{"compound": "La12 Ru6 Sn1", "space_group": "Im-3, no. 204", "method": "r2SCAN", "interstitial electron count per f.u.": 0.55}
{"compound": "N5 Sc8", "space_group": "R-3m, no. 166", "method": "r2SCAN", "interstitial electron count per f.u.": 2.00}
{"compound": "Ge2 In1 Sr6", "space_group": "Immm, no. 71", "method": "r2SCAN", "interstitial electron count per f.u.": 0.63}
{"compound": "As3 Ca5", "space_group": "P6_3/mcm, no. 193", "method": "r²SCAN+rVV10", "interstitial electron count per f.u.": 0.34}
{"compound": "Ba3 Mg1", "space_group": "Cmcm, no. 63", "method": "r2SCAN", "interstitial electron count per f.u.": 0.04}
{"compound": "Sc3 Y1", "space_group": "P6_3/mmc, no. 194", "method": "r2SCAN", "interstitial electron count per f.u.": 0.12}
{"compound": "Al8 Ge1 Ir2", "space_group": "C2/m, no. 12", "method": "r2SCAN", "interstitial electron count per f.u.": 0.53}
{"compound": "Cu1 Os1 Zr3", "space_group": "Cmcm, no. 63", "method": "r2SCAN", "interstitial electron count per f.u.": 0.16}